{"compound": "TaRh₅", "space_group": "P6̄2m, #189", "method": "DFT (PBEsol)", "cell volume [Å³]": 84.33, "number of atoms in the cell": 6}
{"compound": "GdTeSe₂O", "space_group": "P4/nmm, #129", "method": "DFT (r2SCAN)", "cell volume [Å³]": 226.4, "number of atoms in the cell": 10}
{"compound": "In3Al4P4As3", "space_group": "R3m", "method": "MACE-MPA-0 (machine-learned potential)", "cell volume (hexagonal axes, 42 atoms) [Å³]": 1014}
{"compound": "Ta₂V₃Si₃C", "space_group": "P6₃/mcm, #193", "method": "DFT (PBE)", "cell volume (18 atoms) [Å³]": 243.5}
{"compound": "Zr₂Se", "space_group": "P4/nmm, #129", "method": "revTPSS", "cell volume (Z = 2) [Å³]": 126.1}
{"compound": "Pb₄CdSe₂Te₃", "space_group": "R3m, #160", "method": "PET-OMat-S (machine-learned potential)", "cell volume (hexagonal axes) [Å³]": 956.0, "number of formula units Z": 3, "volume per atom [Å³]": 31.87}
{"compound": "RbCs5As2", "space_group": "P3m1", "method": "DFT-LDA", "cell volume (8 atoms) [Å³]": 340.8, "volume per atom [Å³]": 42.60}
{"compound": "HfSe₂IBr", "space_group": "C2, #5", "method": "HSE06+D3(BJ)", "cell volume (Z = 4) [Å³]": 564.1, "volume per atom [Å³]": 28.20}
{"compound": "CdSn5S6", "space_group": "C2/m", "method": "DFT (r2SCAN)", "cell volume (24 atoms) [Å³]": 581.0}
{"compound": "TaWCo₃", "space_group": "Cc, #9", "method": "DFT (r2SCAN)", "cell volume [Å³]": 254.6, "number of atoms in the cell": 20, "volume per atom [Å³]": 12.73}
{"compound": "CsRbScTlCl6", "space_group": "F-43m", "method": "PET-OMat-S+D3(BJ) (machine-learned potential)", "cell volume [Å³]": 1332, "number of atoms in the cell": 40}
{"compound": "PbTe₂O₇", "space_group": "P2₁2₁2₁, #19", "method": "r2SCAN+U", "cell volume (40 atoms) [Å³]": 608.0}
{"compound": "LuRhH₆", "space_group": "R3̄m, #166", "method": "SG4", "cell volume (hexagonal axes, Z = 3) [Å³]": 180.7}
{"compound": "ScZrSnC", "space_group": "P-3m1", "method": "DFT (r2SCAN)", "cell volume [Å³]": 145.4, "number of atoms in the cell": 8}
{"compound": "Sr₂CuIn₈", "space_group": "P4/mmm, #123", "method": "DFT (r2SCAN)", "cell volume (11 atoms) [Å³]": 285.7}
{"compound": "In₂ScAlN₄", "space_group": "I4̄2m, #121", "method": "DFT (PBE)", "cell volume [Å³]": 225.9, "number of formula units Z": 2}